Computed values

* triclinic MnVF<sub>6</sub> (space group P-1, #2): r2SCAN+U formation energy -3.02 eV per atom
* Y6AgS5 (space group C2/m): DFT-r2SCAN colour CIELAB (L*) 83, colour CIELAB (a*) -1, colour CIELAB (b*) 16, colour CIELAB (C*) 16